DFT results

BaSrMgSb2 (space group Cmc21), free holes
functional: r2SCAN+SOC
remark: The undoped crystal's own electrons and holes change the coefficient by 10 μV/K or more up to 10¹⁸ per cm³ at 900 K, and the second set's often at heavier doping and lower temperature too. Those values hang on the gap, and on giving electrons and holes the same relaxation time. r2SCAN usually makes a gap too narrow. HSE06 gives these bands a gap of 0.86 eV
Seebeck coefficient at 900 K and a carrier concentration of 1e+18 cm⁻³: 307 μV K⁻¹
Seebeck coefficient at 900 K and a carrier concentration of 1e+19 cm⁻³: 385 μV K⁻¹
Seebeck coefficient at 900 K and a carrier concentration of 1e+20 cm⁻³: 210 μV K⁻¹
Seebeck coefficient at 900 K and a carrier concentration of 1e+21 cm⁻³: 72 μV K⁻¹

BaSi(PO4)2 (space group C2/m), free holes
functional: r2SCAN+SOC
Seebeck coefficient at 900 K and a carrier concentration of 1e+18 cm⁻³: 783 μV K⁻¹
Seebeck coefficient at 900 K and a carrier concentration of 1e+19 cm⁻³: 585 μV K⁻¹
Seebeck coefficient at 900 K and a carrier concentration of 1e+20 cm⁻³: 386 μV K⁻¹
Seebeck coefficient at 900 K and a carrier concentration of 1e+21 cm⁻³: 188 μV K⁻¹

K2TeS3 (space group P21/c), electrons
functional: HSE06+SOC
Seebeck coefficient at 900 K and a carrier concentration of 1e+18 cm⁻³: -685 μV K⁻¹
Seebeck coefficient at 900 K and a carrier concentration of 1e+19 cm⁻³: -486 μV K⁻¹
Seebeck coefficient at 900 K and a carrier concentration of 1e+20 cm⁻³: -287 μV K⁻¹
Seebeck coefficient at 900 K and a carrier concentration of 1e+21 cm⁻³: -80 μV K⁻¹

BaAg2SiSeS3 (space group P1), electrons
functional: HSE06+SOC
Seebeck coefficient at 900 K and a carrier concentration of 1e+18 cm⁻³: -489 μV K⁻¹
Seebeck coefficient at 900 K and a carrier concentration of 1e+19 cm⁻³: -295 μV K⁻¹
Seebeck coefficient at 900 K and a carrier concentration of 1e+20 cm⁻³: -139 μV K⁻¹

KTlO2 (space group R-3m), electrons in the conduction band
functional: r2SCAN+SOC
Seebeck coefficient at 900 K and a carrier concentration of 1e+18 cm⁻³: -496 μV K⁻¹
Seebeck coefficient at 900 K and a carrier concentration of 1e+19 cm⁻³: -302 μV K⁻¹
Seebeck coefficient at 900 K and a carrier concentration of 1e+20 cm⁻³: -130 μV K⁻¹

Ba2TeSe (space group R-3m), electrons in the conduction band
functional: HSE06+SOC
Seebeck coefficient at 900 K and a carrier concentration of 1e+18 cm⁻³: -633 μV K⁻¹
Seebeck coefficient at 900 K and a carrier concentration of 1e+19 cm⁻³: -435 μV K⁻¹
Seebeck coefficient at 900 K and a carrier concentration of 1e+20 cm⁻³: -242 μV K⁻¹
Seebeck coefficient at 900 K and a carrier concentration of 1e+21 cm⁻³: -88 μV K⁻¹

rhombohedral AgTaO3 (space group R3c), electrons in the conduction band
functional: r2SCAN+SOC
Seebeck coefficient at 900 K and a carrier concentration of 1e+18 cm⁻³: -740 μV K⁻¹
Seebeck coefficient at 900 K and a carrier concentration of 1e+19 cm⁻³: -542 μV K⁻¹
Seebeck coefficient at 900 K and a carrier concentration of 1e+20 cm⁻³: -344 μV K⁻¹
Seebeck coefficient at 900 K and a carrier concentration of 1e+21 cm⁻³: -154 μV K⁻¹

double perovskite Ba2ScNbO6 (space group Fm-3m), free holes
functional: r2SCAN+SOC
Seebeck coefficient at 900 K and a carrier concentration of 1e+18 cm⁻³: 853 μV K⁻¹
Seebeck coefficient at 900 K and a carrier concentration of 1e+19 cm⁻³: 655 μV K⁻¹
Seebeck coefficient at 900 K and a carrier concentration of 1e+20 cm⁻³: 456 μV K⁻¹
Seebeck coefficient at 900 K and a carrier concentration of 1e+21 cm⁻³: 258 μV K⁻¹